Al2WCN2 (R3m) was studied in r²SCAN, where its polarised reflectance contrast ΔR at 555 nm equals 10 points.